Calculated properties

formula; space group; theory; FM stabilisation energy against the most favourable competing order [meV per magnetic atom]
Ni₂Ba₂O₅; R32, No. 155; r2SCAN+U; -93